DFT results

formula, space group, theory, total magnetic moment per atom [μB/atom]
PSI, Ama2, HSE06+D3, 0.00